Co₃CuAl₄ intermetallic (space group Im3̄m)
functional: r²SCAN
unit cell volume (16 atoms): 188.5 Å³

KYSeTe (space group R3m)
functional: r²SCAN
unit cell volume (hexagonal axes): 387.1 Å³
number of atoms in the cell: 12
volume per atom: 32.26 Å³

Ba₂ScRuAsO₃ (space group P4/nmm)
functional: r2SCAN+rVV10
unit cell volume: 284.8 Å³
number of atoms in the cell: 16

barium strontium indium nitride BaSr₃In₄N₄ (space group I4mm)
functional: r²SCAN
cell volume (24 atoms): 519.7 Å³